Within r²SCAN+rVV10, the LaY3As4 (1 1 0) surface in Cmmm, #65 (outermost layer half a layer of LaY, subsurface 2 As) is found to have a surface formation energy of 1.79 J m⁻².
Within r²SCAN+rVV10, CaF2(111) grown on BaCO3(100) is found to have an interface separation energy of 0.607 J m⁻², a minimum distance across the interface d_min of 2.36 Å and an interface dipole barrier of 0.355 eV.
ZrPdCuSi2 in I-4m2, #119 was studied in r2SCAN meta-GGA, where its stiffness matrix element C11 equals 236 GPa, its stiffness matrix element C12 equals 118 GPa, its stiffness matrix element C13 equals 129 GPa, its stiffness matrix element C33 equals 279 GPa, its stiffness matrix element C44 equals 90.4 GPa and its stiffness matrix element C66 equals 94.2 GPa.
α-LiAlO2 in R-3m was studied in r2SCAN meta-GGA, where its electronic contribution to the dielectric constant equals 2.91, its frequency of the lowest Γ-point optical mode equals 258 cm-1 and its highest Γ-point phonon frequency including LO–TO splitting equals 857 cm-1.
FeGaF5 in Immm, #71 was studied in r²SCAN+U and HSE06, where its position of the strongest infrared absorption band equals 578 cm-1, its infrared intensity IIR of the strongest IR-active phonon equals 513 km/mol, its sum of IR intensities equals 1861 km/mol and its max. polar LO freq. equals 715 cm-1.
Within DFT (PBEsol), Fe14CoCd in Cmmm, #65 (-1.2% (001) biaxial strain) is found to have a mean density of states in a window of roughly ±0.4 eV centred on EF of 0.910 states/eV per atom, an electron spin polarization in an energy window around EF of 12.68 %, a largest local magnetic moment (spin contribution) of 2.367 μB and a mean in-plane stress (negative in compression) of -4.502 GPa.
Within r2SCAN meta-GGA, the HfZrO (0 1 0) surface in P2_1/c, #14 (outermost layer half a layer of O, subsurface HfZr) is found to have a Δz of surface O (positive away from the slab center) of -0.16 Å.
Within r²SCAN+rVV10 with HSE06 band edges, Pbcm TlF(100) on R-3 ZnSnF6(01-12) is found to have a valence band lineup (TlF measured from ZnSnF6) of 5.60 eV and a conduction band lineup (TlF measured from ZnSnF6) of 2.77 eV.